| compound | space group | functional | result |
|---|---|---|---|
| orthorhombic PbGeSi₆ | Amm2 | r2SCAN meta-GGA | unit-cell volume 359.4 Å³; number of atoms in the cell 16 |
| hexagonal CaPb₉Co₂ | P6/mmm | DFT (PBE) | unit-cell volume (Z = 1) 352.3 Å³ |
| KCrIrAs2 | I-4m2 | r2SCAN meta-GGA | unit-cell volume (10 atoms) 217.7 Å³; volume per atom 21.77 Å³ |
| cubic Li₃NiH | Pm3̄m | r2SCAN meta-GGA | unit-cell volume (Z = 1) 56.00 Å³ |
| CrB-type YSi | Cmcm | BEEF-vdW | unit-cell volume 172.6 Å³; number of atoms in the cell 8 |
| Ag4Al | Immm | HSE06 hybrid DFT | unit-cell volume 171.7 Å³; number of formula units Z 2 |
| rhombohedral Ti₃As₂S₆ | R3̄m | r2SCAN+rVV10 | unit-cell volume (hexagonal axes, 66 atoms) 1325 Å³; volume per atom 20.08 Å³ |
| tetragonal TlCu₄Se₃ | P4/mmm | DFT (PBE) | unit-cell volume 161.1 Å³; number of atoms in the cell 8 |
| orthorhombic Mn₂NiAl | Pmma | r2SCAN+rVV10 | unit-cell volume 103.4 Å³; number of atoms in the cell 8 |
| monoclinic Gd₈MnGa₇O₂₄ | P2₁/c | r2SCAN meta-GGA | unit-cell volume (80 atoms) 901.6 Å³ |
| trirutile Ta₂VO₆ | - | HSE06 hybrid DFT | unit-cell volume 208.3 Å³; number of atoms in the cell 18 |
| Zr4GaAl3 | Pmmm | DFT (PBE) | unit-cell volume 153.7 Å³; number of formula units Z 1 |